tetragonal BiAlSeCl4 [I-4] / r2SCAN+rVV10 / unsigned quadrupole coupling constant (QCC) of Al 4.00 MHz / highest Al NQR frequency 1.08 MHz / EFG tensor eigenvalue Vzz for Se 5.72 ×10²¹ V/m² / EFG asymmetry parameter η at the Se site 0.46
trigonal KLiMnBr6 [P312] / r2SCAN+U+rVV10 / unsigned quadrupole coupling constant (QCC) of Li 0.014 MHz / highest Li NQR frequency 0.007 MHz / EFG tensor eigenvalue Vzz for Mn 0.017 ×10²¹ V/m² / EFG asymmetry parameter η at the Mn site 0.00 / unsigned quadrupole coupling constant (QCC) of Mn 0.138 MHz / highest Mn NQR frequency 0.041 MHz